DFT results

Calculations on KNaTe [P4/nmm, tetragonal] with r2SCAN+rVV10 yield a total magnetic moment per atom of 0.00 μB per atom. With r2SCAN, we obtain for GdLa₂Ni₆ [I4₁/amd, tetragonal] a total magnetic moment per atom of 0.79 μB per atom. Calculations on CsNiFeF6 [P-4m2] with r2SCAN+U yield a total magnetic moment per atom of 0.00 μB per atom. Calculations on zirconyl sulfate [P4/nmm, tetragonal] with r2SCAN yield a total magnetic moment per atom of 0.00 μB per atom. With r2SCAN+rVV10, we obtain for ordered H₃O₅K₀.₇₅Li₀.₂₅S [Pc, monoclinic] a total magnetic moment per atom of 0.00 μB per atom. With r2SCAN+U, we obtain for La₂O₉U₂ [P3̄m1, trigonal] a total magnetic moment per atom of 0.00 μB per atom. Calculations on BeHfO3 [R-3c] with PBE0 yield a total magnetic moment per atom of 0.00 μB per atom. Calculations on Fe3Co8Be2Si3 [Pm-3m] with r2SCAN yield a total magnetic moment per atom of 1.00 μB per atom.